First-principles data

Q: What does r²SCAN+rVV10 give for RaSn<sub>2</sub>Cl<sub>6</sub> [No. 12]?
A: The electron effective mass along b is 0.26 mₑ, the electron effective mass at 3° from the a axis is 1.0 mₑ and the m<sub>e</sub>* at 3° from the ab-plane normal is 12 mₑ.